DFT results

[HSE06] MgSnO3 (space group P21/m), -2.4% uniaxial strain along [010]: first-shell Sn bond distance (max.) = 2.145 Å, average strain perpendicular to the loading direction = 0.646 %